Computed values

r2SCAN run on AlTiN2 [No. 123] finished: centroid of the Al-projected phonon DOS = 323 cm⁻¹, centroid of the Ti-projected phonon DOS = 289 cm⁻¹, centroid of the N-projected phonon DOS = 546 cm⁻¹
r2SCAN run on BaMo2O5(SeO3)2 [No. 36] finished: centroid of the Ba-projected phonon DOS = 86 cm⁻¹, centroid of the Mo-projected phonon DOS = 267 cm⁻¹, centroid of the Se-projected phonon DOS = 251 cm⁻¹, centroid of the O-projected phonon DOS = 435 cm⁻¹
r2SCAN run on double perovskite strontium yttrium ruthenate finished: centroid of the Sr-projected phonon DOS = 125 cm⁻¹, centroid of the Y-projected phonon DOS = 206 cm⁻¹, centroid of the Ru-projected phonon DOS = 270 cm⁻¹, centroid of the O-projected phonon DOS = 391 cm⁻¹
r2SCAN+rVV10 run on MgAl2Se4 [No. 121] finished: centroid of the Mg-projected phonon DOS = 256 cm⁻¹, centroid of the Al-projected phonon DOS = 310 cm⁻¹, centroid of the Se-projected phonon DOS = 145 cm⁻¹
r2SCAN run on ZnBeS2 [No. 33] finished: centroid of the Zn-projected phonon DOS = 155 cm⁻¹, centroid of the Be-projected phonon DOS = 488 cm⁻¹, centroid of the S-projected phonon DOS = 287 cm⁻¹
r2SCAN run on Sr3YRhO6 [No. 167] finished: centroid of the Sr-projected phonon DOS = 144 cm⁻¹, centroid of the Y-projected phonon DOS = 212 cm⁻¹, centroid of the Rh-projected phonon DOS = 250 cm⁻¹, centroid of the O-projected phonon DOS = 386 cm⁻¹
r2SCAN run on Ge(SeO3)2 [Pa-3] finished: centroid of the Ge-projected phonon DOS = 277 cm⁻¹, centroid of the Se-projected phonon DOS = 257 cm⁻¹, centroid of the O-projected phonon DOS = 471 cm⁻¹
r2SCAN run on Li2CdGeS4 [No. 31] finished: centroid of the Li-projected phonon DOS = 336 cm⁻¹, centroid of the Cd-projected phonon DOS = 95 cm⁻¹, centroid of the Ge-projected phonon DOS = 212 cm⁻¹, centroid of the S-projected phonon DOS = 243 cm⁻¹
r2SCAN run on Tb4N2Se3 [C2/m] finished: centroid of the Tb-projected phonon DOS = 124 cm⁻¹, centroid of the N-projected phonon DOS = 472 cm⁻¹, centroid of the Se-projected phonon DOS = 139 cm⁻¹
r2SCAN run on MgNi2P [No. 62] finished: centroid of the Mg-projected phonon DOS = 241 cm⁻¹, centroid of the Ni-projected phonon DOS = 183 cm⁻¹, centroid of the P-projected phonon DOS = 330 cm⁻¹
r2SCAN+rVV10 run on Sr2AuAs [No. 225] finished: centroid of the Sr-projected phonon DOS = 106 cm⁻¹, centroid of the Au-projected phonon DOS = 49 cm⁻¹, centroid of the As-projected phonon DOS = 114 cm⁻¹
r2SCAN run on 27R-SiC [R3m] finished: centroid of the Si-projected phonon DOS = 469 cm⁻¹, centroid of the C-projected phonon DOS = 735 cm⁻¹